Calculated properties

formula; symmetry; system; theory; result
CCo2RuSc; P4/mmm, no. 123; +2% biaxial strain in the (001) plane; r2SCAN meta-GGA; "lattice parameter a 3.914 angstrom; lattice parameter c 3.991 angstrom; density 7.494 g/cm^3; mean nearest-neighbour distance 2.127 angstrom; minimum first-shell coordination distance d_min of Ru 1.996 angstrom; longest Ru–neighbour distance in the first coordination sphere 1.996 angstrom"
As3Cs2Mg4Na2Sb; I4mm, no. 107; -1.2% biaxial strain in the (001) plane; r2SCAN meta-GGA; "lattice parameter a 6.343 angstrom; lattice parameter c 18.06 angstrom; density 3.453 g/cm^3; mean nearest-neighbour distance 2.956 angstrom; minimum first-shell coordination distance d_min of Mg 2.660 angstrom; longest Mg–neighbour distance in the first coordination sphere 3.292 angstrom"